At the r2SCAN+D3(BJ) level, C2HgN2O2 (space group Cmce) shows a volume of the conventional unit cell (Z = 4) of 419.9 Å³.

According to r2SCAN0, Hg3Mg3S5Te (space group P3m1) has a volume of the conventional unit cell of 303.7 Å³, a number of formula units Z of 1 and a volume per atom of 25.31 Å³.

At the r2SCAN+rVV10 level, Rb2HgS2 (space group C2/m) shows a volume of the conventional unit cell of 348.5 Å³ and a number of formula units Z of 2.

According to r2SCAN+rVV10, tetragonal β-bismuth(III) oxide has a volume of the conventional unit cell (Z = 4) of 334.6 Å³.

According to SevenNet-l3i5 (machine-learned potential), Na2WO4 (space group Fd-3m) has a volume of the conventional unit cell (Z = 8) of 798.4 Å³.

At the DFT-PBEsol level, ScNi4Zn (space group F-43m) shows a volume of the conventional unit cell of 295.9 Å³ and a number of atoms in the cell of 24.

At the DFT-r2SCAN level, BeInAlS4 (space group I-4) shows a volume of the conventional unit cell (14 atoms) of 293.6 Å³.

According to DFT-r2SCAN, CsTlO(CO3) (space group P-6) has a volume of the conventional unit cell (7 atoms) of 117.0 Å³ and a volume per atom of 16.71 Å³.

According to DFT-r2SCAN, YbAg (space group Cmcm) has a volume of the conventional unit cell of 201.3 Å³ and a number of formula units Z of 4.

At the revPBE level, HfW3Al2C2 (space group P3m1) shows a volume of the conventional unit cell of 113.5 Å³ and a number of atoms in the cell of 8.

At the DFT-PBEsol level, SrGaAlS4 (space group P4/nbm) shows a volume of the conventional unit cell of 320.6 Å³, a number of atoms in the cell of 14 and a volume per atom of 22.90 Å³.

At the OFR2 level, LaAuO2 (space group R-3m) shows a volume of the conventional unit cell (hexagonal axes, 12 atoms) of 227.6 Å³.

At the DFT-r2SCAN level, Nb3Se4 (space group P63/m) shows a volume of the conventional unit cell of 308.3 Å³ and a number of formula units Z of 2.

According to DFT-r2SCAN, Li2TaO3 (space group C2/m) has a volume of the conventional unit cell (Z = 4) of 229.1 Å³.

At the MACE-MPA-0 (machine-learned potential) level, NaBaHgBi (space group F-43m) shows a volume of the conventional unit cell (Z = 4) of 549.0 Å³.

According to SevenNet-0 (machine-learned potential), TiGeSb (space group P4/nmm) has a volume of the conventional unit cell (6 atoms) of 114.4 Å³ and a volume per atom of 19.07 Å³.

At the DFT-r2SCAN level, CsPbAlCl6 (space group P312) shows a volume of the conventional unit cell of 313.6 Å³ and a number of atoms in the cell of 9.

According to DFT-PBEsol, Mg2ZrAu2Ga2 (space group R-3m) has a volume of the conventional unit cell (hexagonal axes) of 387.3 Å³ and a number of formula units Z of 3.

According to vdW-DF3-opt1, La2AsTe (space group R-3m) has a volume of the conventional unit cell (hexagonal axes) of 371.2 Å³, a number of atoms in the cell of 12 and a volume per atom of 30.94 Å³.

At the SevenNet-0 (machine-learned potential) level, Ga4Al2PSb5 (space group P3m1) shows a volume of the conventional unit cell (12 atoms) of 339.7 Å³.

According to r2SCAN+rVV10, C15H17N5O (space group P-1) has a volume of the conventional unit cell of 664.2 Å³ and a number of formula units Z of 2.

At the DFT-PBEsol level, Sc2GeC (space group P63/mmc) shows a volume of the conventional unit cell of 129.9 Å³ and a number of atoms in the cell of 8.

According to MACE-MPA-0 (machine-learned potential), ScGaO3 (space group C2/m) has a volume of the conventional unit cell of 227.0 Å³, a number of atoms in the cell of 20 and a volume per atom of 11.35 Å³.

At the r2SCAN+rVV10 level, Na2CdSe2 (space group Ibam) shows a volume of the conventional unit cell (20 atoms) of 510.2 Å³ and a volume per atom of 25.51 Å³.

At the DFT-r2SCAN level, HfMnNi4 (space group F-43m) shows a volume of the conventional unit cell (Z = 4) of 302.9 Å³.

According to DFT-r2SCAN, KTlO (space group Cm) has a volume of the conventional unit cell of 575.8 Å³ and a number of atoms in the cell of 24.

According to DFT-PBEsol, magnesium orthostannate (Mg2SnO4) (space group Pbam) has a volume of the conventional unit cell (14 atoms) of 156.2 Å³.

At the DFT-r2SCAN level, SnHf3O8 (space group Immm) shows a volume of the conventional unit cell of 299.2 Å³ and a number of formula units Z of 2.

At the DFT-PBEsol level, InFeIr2 (space group Fm-3m) shows a volume of the conventional unit cell of 238.6 Å³ and a number of atoms in the cell of 16.

According to r2SCAN, at 300 K with vibrations, Be3Al2Si6O18 (space group P6/mcc) has a volume of the conventional unit cell of 682.1 Å³ and a number of atoms in the cell of 58.

According to PET-MAD-S 1.6 (machine-learned potential), zinc-blende GaP (space group F-43m) has a volume of the conventional unit cell (8 atoms) of 161.7 Å³.

At the DFT (LDA) level, Zn2GaSe3Cl (space group P1) shows a volume of the conventional unit cell of 317.9 Å³, a number of atoms in the cell of 14 and a volume per atom of 22.71 Å³.